Simulation summary

[r2SCAN+rVV10] NaLuTe2 (space group P-3m1): effective mass of holes in the a–b plane = 0.33 m_e, c-axis hole effective mass = 3.5 m_e